Compound & Symmetry & System & Functional & Remark & Result & experiment \\
\hline
monoclinic SbAs$_{3}$Te$_{6}$ & Cm, no. 8 & - & r2SCAN+rVV10 & - & density 6.07 g/cm^3; ΔE vs. competing phases 12 meV atom⁻¹; crystal binding energy relative to isolated atoms 2.73 eV per atom & - \\
hexagonal Ir$_{3}$Re & P6$_{3}$/mmc, no. 194 & - & DFT (PBEsol) & - & volume 14.1 Å³/atom & - \\
Ba2ZnSnSe5 & Cmc21 & - & HSE06 hybrid DFT & - & theoretical min. direct gap 0.70 eV; theoretical E$_{g}$ (with SOC) 0.64 eV; theoretical smallest direct gap including spin–orbit coupling (SOC) 0.64 eV & - \\
hexagonal BeCo$_{3}$Ti$_{3}$B$_{2}$ & P-62m, no. 189 & - & DFT (PBEsol) & - & heat of formation -0.67 eV per atom & - \\
hexagonal AlFe$_{3}$Zr$_{2}$ & P6$_{3}$/mmc, no. 194 & - & r2SCAN meta-GGA & metallic, and in good metals electrons carry most of the heat & ratio of bulk modulus to shear modulus 1.60; longitudinal wave speed c$_{L}$ 5.89 km/s; v$_{t}$ 3.44 km/s; average sound velocity 3.82 km/s; θ$_{D}$ 458 K; κ$_{L}$,min 1.2 W/(m·K) & - \\
orthorhombic MoCu$_{2}$O$_{5}$ & Cmce, no. 64 & - & r2SCAN+U & - & largest local moment 0.70 μB; saturation magnetization 0.00 T; lowest energy among non-FM spin configurations, referenced to FM -6 meV per magnetic atom & - \\
YInTe2 & R-3m & - & r2SCAN+rVV10 & - & mean Bader basin volume V$_{Bader}$ of Y 16.7 Å^3; mean Bader basin volume V$_{Bader}$ of In 29.4 Å^3; mean Bader basin volume V$_{Bader}$ of Te 43.4 Å^3 & - \\
monoclinic TlH$_{2}$F$_{10}$As & P2$_{1}$/c, no. 14 & - & r2SCAN+rVV10 & - & electron m* (∥ a) 0.51 m_e; m$_{e}$*[010] 0.53 m_e; electron effective mass perpendicular to the ab plane 5.4 m_e & - \\
monoclinic Sn$_{2}$In$_{2}$Pt$_{3}$ & C2/m, no. 12 & - & r2SCAN meta-GGA & - & plasma energy ħω_p 5.26 eV; r.m.s. Fermi speed 8.15 ×10⁵ m/s; electrical resistivity times electron MFP 15.1 ×10⁻¹⁶ Ω m²; minimum plasma frequency 4.07 eV; Drude plasma energy (maximum over directions) 6.22 eV; ρ × λ (best axis) 11.3 ×10⁻¹⁶ Ω m² & - \\
trigonal CoMgKH$_{6}$ & P312, no. 149 & - & r2SCAN shifted to the HSE06 gap & - & direct absorption edge (α = 1 μm⁻¹) 4.63 eV; theoretical E$_{onset}$ − E$_{g}$ 0.36 eV; direct absorption edge (α = 10 μm⁻¹) 5.97 eV; direct contribution to the absorption coefficient at 589 nm 0.00 per μm; ideal solar conversion efficiency of a 0.5 micron thick PV cell without phonon-assisted absorption 0.0 % & - \\
monoclinic Y2O3 & C2/m & - & r2SCAN meta-GGA & - & mass-specific isochoric heat capacity at 298 K 0.447 J/g·K & - \\
B2 RuSi & - & - & DFT (PBEsol) & - & heat of formation -0.72 eV per atom & RuSi (phase not stated): formation enthalpy -84.098 kJ/mol \\
rhombohedral Al$_{2}$Au$_{4}$AgY & R-3m, no. 166 & - & r2SCAN meta-GGA & - & volume 18.9 Å³/atom & - \\
Cu5Zn4Ga & P4/mmm & - & r2SCAN meta-GGA & - & C$_{abs}$/V of a small sphere in water (400–700 nm) 20 μm²/μm³; C$_{abs}$/V of a small sphere in water (700–1350 nm) 1.6 μm²/μm³ & - \\
Al(110) (Fm-3m) on top of InGaO$_{3}$(11-20) (P6$_{3}$/mmc) & - & - & r2SCAN+rVV10 & - & minimum atom–atom distance between film and substrate 1.78 Å; interface dipole barrier 0.559 eV & - \\
trigonal CdLaCsBr$_{6}$ & P-31c, no. 163 & - & r2SCAN+rVV10 & - & occupation n_5p per Cs atom 6.0; occupied Cs 5p band centre relative to the VBM -6.19 eV; occupation n_5d per La atom 1.6; occupation n_4f per La atom 0.2; occupied La 4f band centre relative to the VBM -0.52 eV; occupation n_4d per Cd atom 10 & - \\
NdB$_{6}$(111) (Pm-3m) on AlAsO$_{4}$(0001) (P3$_{1}$21) & - & - & r2SCAN+rVV10 with HSE06 band edges & this method failed a lab check: a barrier's change between two metals on one substrate; 4f levels left out & electron barrier height 0.64 eV; hole barrier height 5.59 eV & - \\
tetragonal K$_{2}$RbFrOBr$_{2}$ & I4mm, no. 107 & - & DFT-LDA & doubtful & ε$_{∞}$ (isotropic average) 3.175; long-wavelength refractive index n$_{∞}$ averaged over polarisation directions 1.782 & - \\
trigonal BaGe$_{2}$ & P-3m1, no. 164 & - & r2SCAN meta-GGA & - & average net Bader charge per Ba atom 1.21 e; average net Bader charge per Ge atom -0.60 e & - \\
monoclinic MoTl$_{2}$I$_{2}$Cl$_{4}$ & C2/m, no. 12 & - & HSE06 hybrid DFT & - & size of the largest magnetic moment inside any molybdenum atomic sphere 1.37 μB & - \\
triclinic C$_{6}$H$_{26}$N$_{4}$O$_{10}$S$_{2}$ & P-1, no. 2 & - & r2SCAN+rVV10 shifted to the HSE06 gap & - & refractive index at 42° from [001] at a wavelength of 589 nm 1.55; n(589 nm) at 17° from the b axis 1.55; n (λ = 589 nm, E at 50° to a) 1.57 & - \\
tetragonal WGe$_{2}$ & I4/mmm, no. 139 & Re atom occupying a W lattice site, on 1 of 9 sublattice sites & HSE06 hybrid DFT & - & energy of substitution 0.14 eV & - \\
orthorhombic La$_{4}$GeN$_{2}$ & Cmcm, no. 63 & - & r2SCAN meta-GGA & - & occupation n_4p per Ge atom 2.9; occupied Ge 4p band center relative to the Fermi level -1.52 eV; occupation n_2p per N atom 3.9; occupied N 2p band center relative to the Fermi level -2.85 eV & - \\
K2Sc2SnS6 & C2/m & - & r2SCAN+rVV10 & - & EFG V$_{zz}$ (K) -2.34 ×10²¹ V/m²; η$_{Q}$(K) 0.01; size of the K NMR quadrupolar coupling C$_{Q}$ 3.42 MHz; highest K NQR frequency 1.71 MHz; EFG V$_{zz}$ (Sc) 0.42 ×10²¹ V/m²; η$_{Q}$(Sc) 0.08 & - \\
tolbachite (CuCl$_{2}$) & C2/m, no. 12 & - & revPBE & - & heat of formation -0.53 eV per atom & formation enthalpy -220.1 kJ/mol (298 K) \\
amorphous Ge50Sb20Te30 & - & - & r2SCAN+rVV10 & a learned potential made the glass & specific heat capacity in the harmonic approximation at 500 K 0.248 J/g·K; specific heat capacity in the harmonic approximation at 600 K 0.250 J/g·K & - \\
tetragonal Pd$_{9}$Sc$_{2}$La & P4/mmm, no. 123 & - & r2SCAN meta-GGA & - & La 5d contribution to N(E$_{F}$) in states per eV per La atom 0.46; La 4f contribution to N(E$_{F}$) in states per eV per La atom 0.031; Sc 3d contribution to N(E$_{F}$) in states per eV per Sc atom 0.33; Pd 4d contribution to N(E$_{F}$) in states per eV per Pd atom 0.25 & - \\
amorphous Si$_{0.86}$Ca$_{0.14}$O$_{0.589}$N$_{0.847}$ & - & - & r2SCAN+rVV10 & a learned potential made the glass & ε$_{∞}$ 3.33; static dielectric constant (electronic + ionic) 8.37 & - \\
tetragonal TaHf$_{3}$C$_{2}$N$_{2}$ & P4/mmm, no. 123 & - & PET-OMat-S (machine-learned potential) & - & volume 11.8 Å³/atom & - \\
hexagonal WV$_{2}$B$_{6}$ & P6/mmm, no. 191 & - & r2SCAN meta-GGA & - & wavelength of the dip in R(λ) 460 nm; reflectance at the dip minimum 50 % & - \\
monoclinic Ga$_{4}$Cu$_{3}$ & C2/m, no. 12 & - & r2SCAN meta-GGA & - & unscreened intraband plasma energy 7.61 eV; smallest eigenvalue of the unscreened plasma frequency tensor 6.53 eV; lowest plasmon energy 14.43 eV; plasmonic figure of merit −ε′/ε″ at 633 nm 0.49; absorptance averaged over the solar spectrum in the opaque limit 23 %; VLT (10 nm film) 14 % & - \\
orthorhombic BiAu$_{2}$Ca$_{3}$ & Pnma, no. 62 & - & r2SCAN+rVV10, with independent particles & - & thin-film extinction coefficient (k) at λ = 365 nm 2.14; film n at 365 nm 1.98 & - \\